Calculated properties

With DFT (r2SCAN), we obtain for LaPdGeSi in Cmcm, orthorhombic a Pd quadrupolar coupling magnitude of 18.6 MHz, a max. NQR freq. (Pd) of 5.48 MHz, a V_zz(Ge) of 8.27 ×10²¹ V/m², an EFG asymmetry parameter η at the Ge site of 0.55, a Ge quadrupolar coupling magnitude of 39.2 MHz and a max. NQR freq. (Ge) of 6.37 MHz.

With DFT (r2SCAN), we obtain for Hf2MoIr in P4/mmm, tetragonal a Hf quadrupolar coupling magnitude of 213 MHz, a V_zz(Mo) of -6.54 ×10²¹ V/m² and an EFG asymmetry parameter η at the Mo site of 0.00.